Calculated properties

Task: estimate the Boltzmann equation in PBEsol result for cubic Ti6PtZn (space group Pm-3) (temperature: 300).
Answer: PBEsol-BTE average phonon linewidth normalized by frequency at 300 K 0.53 % and relative contribution of phonon coherences to the lattice thermal conductivity at 300 K (BTE, PBEsol) 2.26 %

Task: estimate the Boltzmann equation in PBEsol result for spinel nickel orthogermanate (temperature: 300, grain: 50).
Answer: PBEsol-BTE average phonon linewidth normalized by frequency at 300 K 0.97 % and relative contribution of phonon coherences to the lattice thermal conductivity at 300 K (BTE, PBEsol) 2.35 %